Simulation summary

Q: What does DFT-PBEsol give for cobalt zirconium hexafluoride (space group I4/m) (remark: another spin order may be lower)?
A: The magnetic moment is 3.00 μB/formula unit.

Task: estimate the r2SCAN+rVV10 result for Ba$_2$MgSeO$_6$ (space group Fm$\bar{3}$m).
Answer: total spin moment 0.00 μB/formula unit

Task: estimate the DFT-r2SCAN result for BaSr$_3$Ca$_2$ (space group Cmcm).
Answer: total magnetization 1.3 μB per formula unit

Task: estimate the DFT-r2SCAN result for B19 MoIr (space group Pmma).
Answer: net moment 0.00 μB/formula unit

Q: What does DFT-HSE06 give for Ag2ZnPtO4 (space group P2/c)?
A: The M$_{tot}$ per f.u. is 0.00 Bohr magnetons.

Task: estimate the DFT-r2SCAN result for Y2Hf2N3 (space group C2/m).
Answer: total magnetic moment 0.00 μB per formula unit

Q: What does DFT-HSE06 give for MgMnRu$_2$ (space group R$\bar{3}$m) (remark: another spin order may be lower)?
A: The net magnetic moment is 1.13 μB/formula unit.

Q: What does r2SCAN+U give for LiCoMnO$_4$ (space group Imma)?
A: The total magnetic moment is 0.00 μB/formula unit.